When manganese metal (Mn) [R-3m] is calculated with DFT-PBEsol (remark: without LO-TO splitting), the top optical phonon is 294 cm-1.
When LiYSe2 (lithium yttrium selenide) [I4_1/amd] is calculated with DFT-PBEsol (remark: without LO-TO splitting), the top optical phonon is 196 cm-1.
We ran MACE-MPA-0 (machine-learned potential) on Ru5Ni2Ge4 (ruthenium nickel germanide) [P3m1] (remark: without LO-TO splitting) and found that its top optical phonon is 259 cm-1.
We ran DFT-r2SCAN on Zn2Ga2O5 (zinc gallium oxide) [R3m] (remark: without LO-TO splitting) and found that its top optical phonon is 685 cm-1.
We ran PET-OMAD-S (machine-learned potential) on NaTlCdSe2 (sodium thallium cadmium selenide) [C2/m] (remark: without LO-TO splitting) and found that its top optical phonon is 186 cm-1.
When Ti6O (titanium oxide) [P-31m] ((11-20) in-plane biaxial strain of +2%) is calculated with DFT-HSE06 (remark: without LO-TO splitting), the top optical phonon is 498 cm-1.
When Sr3Cr2O8 (strontium chromium oxide) [P1] is calculated with r2SCAN+U (remark: without LO-TO splitting), the top optical phonon is 874 cm-1.
We ran DFT-HSE06 on intermetallic Mg2YCo2 [I4/mmm] (remark: without LO-TO splitting) and found that its top optical phonon is 316 cm-1.
We ran DFT-r2SCAN on Pb2Ti3O8 (lead titanium oxide) [C2/m] ((010) biaxial strain, ε∥ = +1.5%, ε⊥ = 0) (remark: without LO-TO splitting) and found that its top optical phonon is 673 cm-1.
When intermetallic Sc4Au3In [R-3m] is calculated with DFT-HSE06 (remark: without LO-TO splitting), the top optical phonon is 222 cm-1.
We ran DFT-HSE06 on In3AlSb2As2 [C2] (pressurized to 2 GPa) (remark: without LO-TO splitting) and found that its top optical phonon is 352 cm-1.
When InGa5P4As2 [P1] is calculated with DFT-r2SCAN (remark: without LO-TO splitting), the top optical phonon is 377 cm-1.